| Compound | Symmetry | Theory | Result |
|---|---|---|---|
| MnAl4Sn | C2221 | PBE | conventional cell volume 411.6 Å³; number of atoms in the cell 24; volume per atom 17.15 Å³ |
| scheelite-type BaO4W | - | PBEsol | cell volume 394.5 Å³; number of atoms in the cell 24; volume per atom 16.44 Å³ |
| Au2Lu | I4/mmm | PBE | unit cell volume 121.9 Å³; number of formula units Z 2; volume per atom 20.32 Å³ |
| MgS4Zn3 | P-4m2 | PBEsol | unit cell volume 160.0 Å³; number of formula units Z 1 |
| Pb3Zn2Se5 | R3m | r2SCAN+rVV10 | unit cell volume (hexagonal axes) 813.1 Å³; number of formula units Z 3 |
| ZnWO4 | P2/c | r2SCANh | conventional cell volume (12 atoms) 130.7 Å³ |
| CsNaSb | I4/mmm | r2SCAN+rVV10 | unit cell volume (12 atoms) 492.5 Å³ |
| CdO2Sn | P21/m | PBE+D3(BJ) | conventional cell volume 137.5 Å³; number of atoms in the cell 8; volume per atom 17.19 Å³ |
| Ag2AuC6N6Rb3 | P-1 | PET-OMat-S (machine-learned potential) | cell volume (18 atoms) 498.1 Å³ |
| AlGa4P5 | R3m | r2SCAN | cell volume (hexagonal axes, 30 atoms) 608.3 Å³ |
| LiMgPdSb | F-43m | r2SCAN | unit-cell volume 283.0 Å³; number of formula units Z 4; volume per atom 17.69 Å³ |
| EuGa2 | Imma | PBE | conventional cell volume 268.1 Å³; number of atoms in the cell 12 |
| rock-salt SY | Fm-3m | PBEsol | unit cell volume (Z = 4) 162.7 Å³ |
| AlMo2Si3 | P3112 | r2SCAN | unit cell volume 246.6 Å³; number of atoms in the cell 18 |
| PtAg6CuAl8 | Pmmm | LDA | unit cell volume 242.7 Å³; number of atoms in the cell 16 |
| MoTi | Cmmm | PET-MAD-S 1.6 (machine-learned potential) | cell volume 63.95 Å³; number of formula units Z 2 |